DFT results

Within r²SCAN, Reuss's bound at 300 K, Ho<sub>6</sub>WO<sub>12</sub> (R-3) is found to have a r2SCAN Reuss-averaged bulk modulus at 300 K of 157.8 GPa.
Within DFT (PBEsol), Ca3PCl3 (Pm-3m) is found to have a bulk elastic modulus of 44 GPa.
Within r²SCAN+rVV10, TlAsO<sub>2</sub> (Cc) is found to have a D<sub>calc</sub> of 6.95 g/cm^3 and an atomisation energy per atom of 3.93 eV/atom.
Within rev-vdW-DF2, CaBiBr<sub>2</sub> (P-3m1) is found to have an average volume per atom of 34.2 Å³/atom.